Simulation summary

* YInSe3 (R3c), (11-20) surface, 3.5 Å film: vdW-DF-C09 surface ionization energy 4.50 eV
* Ni2SiO4 (Pnma), (010) surface, ending in half a plane of Ni over O, from the bulk band edges: r2SCAN+U surface ionization energy 6.84 eV
* Mn3SiO4F2 (Pnma), (010) surface, ending in Mn over F, from the bulk band edges: r2SCAN+U surface ionization energy 5.19 eV
* InSb(P2O7)2 (Pna21), (010) facet, O termination above O and PO, from the bulk band edges: HSE06 surface ionization energy 11.17 eV
* double perovskite lanthanum magnesium titanate, (010) facet, 2 O termination above La, from the bulk band edges: r2SCAN surface ionization energy 6.46 eV
* Zr3GeO7 (P-1), (100) facet: r2SCAN surface ionization energy 6.44 eV
* Ag2HgGeSeTe3 (Cm), (010) facet, 8.9 Å film: r2SCAN surface ionization energy 5.50 eV
* Y-211 (Pnma), (100) facet, YO2 termination above BaO, from the bulk band edges: HSE06 surface ionization energy 5.06 eV